{"compound": "ZrTiAs₂Te₂(1 0 0) surface", "space_group": "Imm2", "system": "d_slab = 7.2 Å", "method": "TM", "work function φ [eV]": 4.54}
{"compound": "ZrTi₂S₅Se", "space_group": "P3m1", "method": "r²SCAN+D3(BJ)", "near-Fermi-level density of states (DOS, window half-width ≈ 0.2 eV) [states/eV per atom]": 0.095}